Simulation summary

Calculations on CoPtSnO6 (cobalt platinum tin oxide) in P42nm, #102 with r2SCAN+U yield a cell volume per atom of 11.0 Å³/atom.